{"compound": "BeO", "space_group": "P42/mnm", "system": "holes", "method": "r2SCAN + SOC", "largest ratio of power factor to scattering time at 300 K [×10¹⁰ W/(m K² s)]": 17, "largest ratio of power factor to scattering time at 600 K [×10¹⁰ W/(m K² s)]": 45, "largest ratio of power factor to scattering time at 900 K [×10¹⁰ W/(m K² s)]": 72}
{"compound": "Ho5NiPb3", "space_group": "P63/mcm, no. 193", "method": "r2SCAN meta-GGA", "position of the reflectivity dip [nm]": 550, "minimum reflectance of the dip [%]": 44}
{"compound": "Ag2HgI4", "space_group": "I-4, no. 82", "method": "r2SCAN and r2SCAN+rVV10", "remark": "signs depend on the cell's orientation", "electrooptic constant r41 [pm/V]": -13.2, "electrooptic constant r63 [pm/V]": -10.2, "electrooptic constant r51 [pm/V]": 1.58, "electrooptic constant r13 [pm/V]": 1.28}
{"compound": "Hf2TlC MAX phase", "method": "r2SCAN meta-GGA", "G-modulus [GPa]": 93, "modulus of elasticity [GPa]": 228}